crystal  space group  case  method  result
Fe3InSi2 (iron indium silicide)  P6/mmm  (30-31) surface plane  r2SCAN  workfunction 4.36 eV
CuFe5O8 (copper iron oxide)  F-43m  for T = 300 K  r2SCAN+U  50% thermal conductivity accumulation frequency 55 1/cm; 90% thermal conductivity accumulation frequency 191 1/cm
HfPtO4 (hafnium platinum oxide)  Cmmm  initial space group Cmmm  SevenNet-0+D3(BJ) (machine-learned potential)  bulk elastic modulus 214 GPa
HgCd3S2Te2  P3m1  -  PBEsol  wavenumber of the lowest-lying optical phonon at the Brillouin zone centre (negative if imaginary) 18.95 1/cm